{"formula": "C2/c Nb2O5(100) on I4122 CdAs2(110)", "xc": "r2SCAN+rVV10 with HSE06 band edges", "valence offset (film less substrate) [eV]": -3.93, "conduction offset (film less substrate) [eV]": -0.734}
{"formula": "tetragonal Co6VGe", "sg": "P4/mmm", "case": "biaxially strained by -0.5% in the (001) plane", "xc": "r²SCAN", "remark": "doubtful", "density of states within about 0.2 eV of the Fermi level [states/eV per atom]": 1.010, "spin polarisation near the Fermi level [%]": -43.80, "largest spin moment on one atom [μB]": 1.781}
{"formula": "orthorhombic SnZnAsP", "sg": "I212121", "case": "T = 300 K", "xc": "r²SCAN", "cubic forces at classical thermal displacements percent of harmonic": 17, "four phonon percent of heat carrying phonons scattering": 11, "tunnelling percent of conductivity": 0.00}
{"formula": "monoclinic AgIr3La6", "sg": "P21/m", "xc": "r²SCAN", "remark": "metallic, and in good metals electrons carry most of the heat", "bulk over shear modulus": 3.43, "longitudinal sound speed [km/s]": 2.91, "transverse sound speed [km/s]": 1.33, "mean sound speed [km/s]": 1.50, "Debye temperature [K]": 143, "minimum lattice thermal conductivity [W/(m K)]": 0.32}
{"formula": "triclinic C20H18Br2O4", "sg": "P-1", "xc": "r2SCAN with spin–orbit coupling", "valence spin splitting [meV]": 0.00, "valence spin splitting coefficient α [eV Å]": 0.00, "conduction spin splitting [meV]": 0.00, "conduction spin splitting coefficient α [eV Å]": 0.00}
{"formula": "zincite (ZnO)", "case": "defect pair of indium replacing zinc and sodium replacing zinc (In_Zn–Na_Zn)", "xc": "HSE", "remark": "a level of Na_Zn may be missing", "binding energy (positive if they attract) (Fermi level at the valence band's top) [eV]": 0.50, "binding energy (positive if they attract) (Fermi level at mid-gap) [eV]": 0.50, "binding energy (positive if they attract) (Fermi level at the conduction band's bottom) [eV]": 0.50, "binding energy (positive if they attract) (between neutral defects) [eV]": 3.03}
{"formula": "CaNi4Ir", "sg": "Cmmm", "xc": "r²SCAN", "elastic constant (C11) [GPa]": 199, "elastic constant (C12) [GPa]": 101, "elastic constant (C13) [GPa]": 74.1, "elastic constant (C22) [GPa]": 260, "elastic constant (C23) [GPa]": 124, "elastic constant (C33) [GPa]": 274}
{"formula": "orthorhombic In5Pd", "sg": "Pmma", "xc": "r²SCAN", "unscreened plasma energy of free electrons [eV]": 5.63, "least unscreened plasma energy over polarisations [eV]": 4.68, "lowest plasmon [eV]": 12.04, "plasmonic quality −ε1/ε2 at 633 nm": 1.1, "sunlight absorbed by an opaque piece [%]": 20, "daylight through a 10 nm film [%]": 14}
{"formula": "triclinic Zn2PbMg3S6", "sg": "P1", "xc": "GGA-PBEsol", "volume [Å³/atom]": 21.9}
{"formula": "W3Ni2Ir2", "sg": "Cmmm", "xc": "r²SCAN", "interband ε2 (0.5 eV)": 76, "interband ε2 (0.75 eV)": 55, "interband ε2 (1 eV)": 46, "interband ε2 (1.25 eV)": 41, "interband ε2 (1.5 eV)": 46, "interband ε2 (2 eV)": 33}
{"formula": "tetragonal PtFe2MnN", "sg": "P4/mmm", "xc": "r²SCAN", "states at Fermi level with spin-orbit coupling [per eV per atom]": 0.52, "cohesive energy with spin-orbit coupling [eV/atom]": 4.81}
{"formula": "BaMnGaF7", "sg": "C2/c", "xc": "r2SCAN+U", "electrons per atom (filled shells, Ba 5p)": 5.9, "band centre from the valence band top (filled shells, Ba 5p) [eV]": -11.16, "electrons per atom (filled shells, Mn 3d)": 5.1, "band centre from the valence band top (filled shells, Mn 3d) [eV]": -1.95, "electrons per atom (filled shells, Ga 4s)": 0.4, "band centre from the valence band top (filled shells, Ga 4s) [eV]": -7.64}
{"formula": "Ni3AuInBi", "sg": "P-6m2", "xc": "HISS+SOC", "volume [Å³/atom]": 16.1}
{"formula": "YPd", "sg": "Cmcm", "case": "on the lattice of YNi", "xc": "r²SCAN", "lowest optical phonon at the zone centre (negative if imaginary) [cm⁻¹]": 93.43}
{"formula": "Sc3Rh2Al", "sg": "P4/mmm", "case": "neutral Rh-on-Sc antisite (next to 4 Al, 4 Rh and 6 Sc), 24-atom cell", "xc": "PBEsol+DMFT", "largest lasting moment of a d shell in the paramagnet [μB]": 0.073, "largest instantaneous moment of a d shell [μB]": 1.191}
{"formula": "tetragonal SnAuAg2S4", "sg": "I-42m", "xc": "r²SCAN", "resistivity times mean free path along worst axis [×10⁻¹⁶ Ω m²]": 28.9}
{"formula": "tetragonal AuRhTi2", "sg": "P4/mmm", "xc": "r²SCAN", "unscreened plasma energy of free electrons [eV]": 3.96, "least unscreened plasma energy over polarisations [eV]": 2.89, "lowest plasmon [eV]": 11.09, "plasmonic quality −ε1/ε2 at 633 nm": 0.30, "sunlight absorbed by an opaque piece [%]": 39, "daylight through a 10 nm film [%]": 31}
{"formula": "Ir3Se8", "sg": "R-3", "case": "193Ir Mössbauer spectrum", "xc": "r²SCAN", "isomer shift against Ir metal (Ir) [mm/s]": -0.88}
{"formula": "monoclinic Al3GaW3Ge2", "sg": "C2", "xc": "r²SCAN", "field gradient Vzz (Ga) [×10²¹ V/m²]": -3.14, "field gradient's asymmetry (Ga)": 0.06, "quadrupole coupling size (Ga) [MHz]": 13.0, "highest NQR line (Ga) [MHz]": 6.49, "field gradient Vzz (Ge) [×10²¹ V/m²]": -6.64, "field gradient's asymmetry (Ge)": 0.10}
{"formula": "monoclinic C7H7CoNO6", "sg": "C2/c", "xc": "r2SCAN+rVV10", "vibrational free energy (50 K) [meV/atom]": 186, "vibrational free energy (100 K) [meV/atom]": 185, "vibrational free energy (200 K) [meV/atom]": 179, "vibrational free energy (298 K) [meV/atom]": 170, "vibrational free energy (600 K) [meV/atom]": 118, "vibrational free energy (1000 K) [meV/atom]": 9}
{"formula": "orthorhombic Cs2P2S6", "sg": "Immm", "case": "T = 300 K", "xc": "r2SCAN+rVV10", "median free path (heat carriers) [nm]": 8.9, "median speed (heat carriers) [km/s]": 1.7, "median lifetime (heat carriers) [ps]": 4.7}
{"formula": "SrMgP3O2N5", "sg": "P21/c", "case": "Sr vacancy, in the growth that favours it most", "xc": "r2SCAN with HSE06 band edges", "formation energy with Fermi level at valence band top (charge +2) [eV]": 4.84, "formation energy with Fermi level at valence band top (charge -1) [eV]": 5.65, "formation energy with Fermi level at valence band top (charge -2) [eV]": 7.20}
{"formula": "monoclinic PdRhLa2", "sg": "P21/m", "xc": "r²SCAN", "mean Bader charge (La) [e]": 1.34, "mean Bader charge (Rh) [e]": -1.43, "mean Bader charge (Pd) [e]": -1.25}
{"formula": "hexagonal Ir6SrSiAs3", "sg": "P-6m2", "xc": "r²SCAN", "mean Bader charge (Sr) [e]": 1.37, "mean Bader charge (Ir) [e]": -0.49, "mean Bader charge (Si) [e]": 1.50, "mean Bader charge (As) [e]": 0.02}